SevenNet-l3i5 (machine-learned potential) predicts that Heusler InMnAu₂ has a unit cell volume of 294.4 Å³ and a number of formula units Z of 4.
PBEsol gives Sr₂TiZrO₆ (P4/mcc, No. 124) a cell volume (20 atoms) of 255.9 Å³.
LDA+SOC predicts that Cu5Hg2Ga (Fmmm) has a volume of the unit cell (32 atoms) of 427.5 Å³.
PBEsol predicts that TiNi (P4/nmm) has a cell volume of 52.55 Å³, a number of formula units Z of 2 and a volume per atom of 13.14 Å³.
SevenNet-0+D3(BJ) (machine-learned potential) predicts that LiBS₂ (I4̄2d, No. 122) has a unit-cell volume of 233.5 Å³, a number of atoms in the cell of 16 and a volume per atom of 14.59 Å³.
EAM (force field) gives PtPdCo₂ (C2/m, No. 12) a volume of the conventional unit cell (Z = 2) of 104.1 Å³.
PBE predicts that SnSi₂ (I4/mmm, No. 139) has a volume of the unit cell of 118.2 Å³ and a number of atoms in the cell of 6.
HSE06 gives NbAu2 (P6/mmm) a cell volume (Z = 1) of 51.16 Å³.
PBE+D3 gives RhTe₂I (Pca2₁, No. 29) a unit cell volume (Z = 4) of 426.9 Å³.
r2SCAN gives GaSb a unit cell volume of 230.8 Å³ and a number of formula units Z of 4.
HSE06 gives RuPtRhAl₃ (Amm2, No. 38) a conventional cell volume of 169.0 Å³ and a number of formula units Z of 2.
MS-PBEl gives Ca₄MgTe₅ (Immm, No. 71) a unit-cell volume of 645.5 Å³, a number of atoms in the cell of 20 and a volume per atom of 32.28 Å³.